DFT results

TlMgP (No. 166)
functional: r²SCAN+rVV10
formation energy: -0.42 eV/atom

Sn2GaY (No. 139)
functional: r²SCAN
formation energy: -0.45 eV/atom

Al2GaMn (No. 139)
functional: RPA@PBEsol
remark: doubtful: it includes the strain energy of another functional's geometry
formation energy: -0.17 eV/atom

PtTl2Br2Cl4 (No. 139)
functional: LDA
remark: doubtful: it includes the strain energy of another functional's geometry
formation energy: -0.89 eV/atom

Na2FrAsS4 (No. 121)
functional: PET-MAD-S 1.6 (machine-learned potential)
formation energy: -0.95 eV/atom

TiAgNaF6 (No. 149)
functional: HSE
formation energy: -2.92 eV/atom

MoWS4 (No. 7), isolated sheet, number of layers: 1
functional: PET-MAD-S 1.6+D3(BJ) (machine-learned potential)
formation energy: -0.95 eV/atom

Zn3BaAs3 (No. 223)
functional: r²SCAN
formation energy: -0.60 eV/atom

Ti2ScTe4 (No. 12)
functional: r²SCAN+rVV10
formation energy: -1.06 eV/atom

MgBe4S2Se3 (R3m)
functional: PET-OMAD-S+D3(BJ) (machine-learned potential)
formation energy: -0.96 eV/atom

NiNb4Ge (No. 124)
functional: r²SCAN
formation energy: -0.30 eV/atom

Sc3InSe3S3 (R3), 1 + 1 superlattice
functional: rSCAN
remark: doubtful: it includes the strain energy of another functional's geometry
formation energy: -1.70 eV/atom

Al3Rh2Ti (No. 123)
functional: GGA-PBEsol
formation energy: -0.85 eV/atom

In3Se2S2 (No. 12)
functional: MACE-MPA-0 (machine-learned potential)
formation energy: -0.49 eV/atom

MgAuAl4 (C2/m)
functional: HSE
formation energy: -0.10 eV/atom

Ga3InP3Sb (No. 6)
functional: r²SCAN+rVV10
remark: doubtful: it includes the strain energy of another functional's geometry
formation energy: -0.31 eV/atom

Al2Pt2CoCrTi2 (No. 22)
functional: TM
remark: doubtful: it includes the strain energy of another functional's geometry
formation energy: -0.63 eV/atom

Pt2Rh4Zr2B (No. 139)
functional: r²SCAN
formation energy: -0.96 eV/atom

Al5N2P3 (No. 160)
functional: LAK
remark: doubtful: it includes the strain energy of another functional's geometry
formation energy: -0.72 eV/atom

Zr4SbAs2P (P-6m2)
functional: r²SCAN
formation energy: -1.25 eV/atom

SnCF8 (No. 111)
functional: r²SCAN+rVV10
formation energy: -2.25 eV/atom

β-Ti3Au (Pm-3n)
functional: PET-OMATPES (a learned potential that was trained on r²SCAN), at its own relaxed structure and not DFT's
formation energy: -0.39 eV/atom

K2NaPO4 (I-4)
functional: r²SCAN
formation energy: -2.36 eV/atom

InB3As4 (No. 8)
functional: rSCAN
remark: doubtful: it includes the strain energy of another functional's geometry
formation energy: 0.28 eV/atom

Ga3Ru4Sc (No. 47)
functional: r²SCAN
formation energy: -0.43 eV/atom

Ru2SrAsP (No. 107)
functional: r²SCAN
formation energy: -0.91 eV/atom

PdY (No. 62)
functional: r²SCAN
formation energy: -0.92 eV/atom
observed: PdY (phase not stated): formation enthalpy -190 kJ/mol (298 K, high temperature calorimetry)

Cd4S3O (Cm)
functional: GGA-PBEsol
formation energy: -0.67 eV/atom

Al2AgCuSe2Te2 (No. 1)
functional: LDA
formation energy: -0.43 eV/atom

Sc3MgN4 (No. 221)
functional: GGA-PBEsol
formation energy: -1.58 eV/atom

PdSr2BaO5 (No. 71)
functional: r²SCAN
formation energy: -2.25 eV/atom

Ba3Ca2Au4Zn2 (P-3m1)
functional: r²SCAN
formation energy: -0.61 eV/atom